Compound & Space group & System & Method & Remark & Result \\
\hline
ordered SnTe$_{0.5}$Se$_{0.5}$ & R3m & - & HSE06 hybrid DFT & - & calculated E$_{g}$ 0.00 eV \\
TbErW$_{2}$N$_{6}$ & C2/c & - & r2SCAN meta-GGA & - & electron effective mass m$_{e}$* at 16° to [10$\bar{1}$] 1.1 m_0; electron effective mass along b 1.4 m_0; electron effective mass m$_{e}$* at 17° to [101] 3.7 m_0 \\
Cd$_{3}$Hg$_{2}$ZnS$_{6}$ & P3m1 & - & HISS+SOC & - & calculated min. direct gap 1.727 eV; directional harmonic mean hole mass ⟨1/m$_{h}$*⟩⁻¹ 0.423 m_0 \\
Na$_{5}$NpO$_{6}$ & C2/m & - & r2SCAN meta-GGA & - & calculated lowest direct bandgap 1.47 eV; calculated E$_{g}$^SOC 1.22 eV \\
Ag2MgSnTe4 & I-42m & - & HSE06+SOC & - & undoped thermopower at 600 K with ∇T along a -303 uV/K; undoped thermopower at 900 K with ∇T along a -175 uV/K; Seebeck tensor component S$_{cc}$ at 600 K without doping -274 uV/K; Seebeck tensor component S$_{cc}$ at 900 K without doping -81 uV/K \\
MnInCr2O6 & P1 & at 600 K & r²SCAN+U & - & cubic-to-harmonic force ratio in percent at classical thermal displacements 21; 100 × τ$_{4ph}$⁻¹/τ$_{total}$⁻¹ for heat-carrying modes 5; tunnelling contribution as a percentage of thermal conductivity 11 \\
PbTe2 & I4/mcm & +6.75% shear strain between [110] and [001] & HSE06 hybrid DFT & - & E$_{strain}$ 10.05 meV per atom; shear stress τ 1.439 GPa \\
Ti3Rh2Sn3 & P-62m & - & r2SCAN meta-GGA & - & modulus of rigidity (G) 63.0 GPa; Young modulus 163 GPa; Poisson ratio (ν) 0.30; density 8.22 g/cm3; bulk modulus 133 GPa; universal elastic anisotropy index 0.03 \\
MnScSn$_{2}$Te$_{5}$ & Cmc2$_{1}$ & - & r²SCAN+rVV10 & - & magnetization M 0.49 μB per atom \\
Nb4FeP & P4/mcc & Ta substituting for Nb, 1 in 16 & DFT (PBEsol) & - & substitution energy -0.02 eV \\
strontium boroarsenate & P3$_{1}$21 & - & r2SCAN meta-GGA & - & E$_{form}$ -2.40 eV atom⁻¹ \\
rhombohedral AlF$_{3}$(01$\bar{1}$2)/rhombohedral BaSiF$_{6}$(10$\bar{1}$0) stack & - & - & r²SCAN+rVV10 with HSE06 band edges & - & valence band discontinuity ΔE$_{v}$ (positive if higher in AlF$_{3}$) -1.17 eV; conduction band discontinuity ΔE$_{c}$ (positive if higher in AlF$_{3}$) -0.74 eV \\
barium hexafluoroantimonate & P$\bar{1}$ & O substitutional on F, 2i position, fractional coordinates 0.13, 0.46, 0.85 & HSE06 hybrid DFT & further charges may be stable & (+2/+3) CTL above the VBM 1.05 eV; (+2/+3) CTL below the CBM 6.33 eV; (+1/+2) CTL above the VBM 1.13 eV; (+1/+2) CTL below the CBM 6.25 eV; (0/+1) CTL above the VBM 1.63 eV; (0/+1) CTL below the CBM 5.76 eV \\
ScAgSi & P-6m2 & - & optB88-vdW & - & E$_{form}$ -0.42 eV atom⁻¹ \\
NbIn31Sn15SbTe16 & P1 & - & r²SCAN+rVV10 & the magnetic order is undecided & maximum local magnetic moment 1.67 Bohr magnetons; saturation magnetic polarisation J$_{s}$ 0.00 T; absolute value of the spin polarization at E$_{F}$ 0.00 %; energy by which FM order is favored over the best competing order -1 meV per magnetic atom \\
ordered Hg$_{0.5}$Mg$_{0.25}$Zn$_{0.25}$Se & Ama2 & - & r2SCAN meta-GGA & - & directional harmonic mean hole mass ⟨1/m$_{h}$*⟩⁻¹ 0.160 m_0; energy relative to the ordered I$\bar{4}$ structure 0.711 meV per atom \\
Sc3PtAl3Sn2 & P-62m & - & r2SCAN meta-GGA & metallic, and in good metals electrons carry most of the heat & K/μ 1.71; v$_{l}$ 5.28 km s⁻¹; v$_{t}$ 3.03 km s⁻¹; v$_{m}$ 3.36 km s⁻¹; Θ$_{D}$ 372 K; κ$_{ph}$,min 0.87 W m⁻¹ K⁻¹ \\
VCrB4 & P6/mmm & - & r2SCAN meta-GGA & - & maximum local magnetic moment 2.26 Bohr magnetons; saturation magnetic polarisation J$_{s}$ 0.00 T; absolute value of the spin polarization at E$_{F}$ 0.00 %; energy by which FM order is favored over the best competing order -17 meV per magnetic atom \\
LaIrP & P2$_{1}$3 & - & r2SCAN meta-GGA & - & lightness in the CIE L*a*b* color space 78; CIELAB a* -3; CIELAB yellow-blue coordinate b* 6; CIE 1976 a,b chroma 6 \\
Ca$_{3}$Mg$_{2}$Cu$_{2}$P$_{4}$ & P$\bar{3}$m1 & - & HSE06 hybrid DFT & - & calculated lowest direct bandgap 1.99 eV; calculated E$_{g}$^SOC 0.94 eV \\
Co$_{3}$B$_{7}$O$_{13}$I & R3c & temperature: 300 K & r²SCAN+U & - & median mean free path of heat carriers 60 nm; median group speed of heat-conducting phonon modes 3.3 km s⁻¹; median relaxation time of heat-carrying phonons 21 ps \\
Ca$_{4}$N$_{2}$HCl & R$\bar{3}$m & - & GW (G₀W₀@r²SCAN) & - & calculated min. direct gap 3.472 eV \\
DyRuAsO & P4/nmm & - & r2SCAN meta-GGA & - & intrinsic resistivity at 300 K 28.0 μΩ·cm \\
PdPt$_{5}$Ag$_{2}$ & I4/mmm & - & r2SCAN meta-GGA & - & modulus of rigidity (G) 56.0 GPa; Young modulus 154 GPa; Poisson ratio (ν) 0.37; density 17.2 g/cm3; bulk modulus 200 GPa; universal elastic anisotropy index 0.95 \\
Rh3AlBi2 & P-62m & (20-21) surface & r2SCAN meta-GGA & - & specific surface energy 0.84 J/m2 \\
BaBAsO5 & P3121 & (10-10) surface, ending in O over O and BaAs, from the bulk band edges & r2SCAN meta-GGA & - & surface EA 2.71 eV \\
CaNiSn$_{2}$(010) surface & Cmcm & Ca termination above 2 Sn & r2SCAN meta-GGA & - & Δz of surface Ca (positive away from the slab center) -0.21 Å \\
Zr$_{4}$FeCoP$_{2}$ & Pm & - & r2SCAN meta-GGA & - & ω$_{p}$ 2.36 eV; square root of the mean-square Fermi velocity 2.62 ×10⁵ m/s; product of resistivity and mean free path 24.9 ×10⁻¹⁶ Ω m²; lowest free-carrier plasma energy 1.56 eV; largest intraband plasma frequency 3.14 eV; ρ × λ (best axis) 15.2 ×10⁻¹⁶ Ω m² \\
cubic BaSe(100)/rhombohedral Y$_{6}$WO$_{12}$(11$\bar{2}$0) stack & - & - & r²SCAN+rVV10 & - & interfacial work of separation 0.921 J/m2; shortest nearest-neighbor distance across the interface 2.57 Å; dipole-induced potential shift at the interface 1.28 eV \\
ordered ScIn$_{0.5}$Ga$_{0.5}$O$_{3}$ & P$\bar{3}$m1 & - & HSE06 hybrid DFT & - & lowest optical phonon frequency at Γ (imaginary shown as negative) 63.39 cm-1 \\
Ta$_{3}$Au$_{2}$ & I4/mmm & - & r2SCAN meta-GGA & - & number of 5d electrons per tantalum atom in filled states 4.0; Ta 5d-band center vs. E$_{F}$ (occupied states) -2.20 eV; number of 5d electrons per gold atom in filled states 9.5; Au 5d-band center vs. E$_{F}$ (occupied states) -5.40 eV \\
TiTaNbRh & F$\bar{4}$3m & - & PET-OMAD-S (machine-learned potential) & - & lowest optical phonon frequency at Γ (imaginary shown as negative) 149.0 cm-1 \\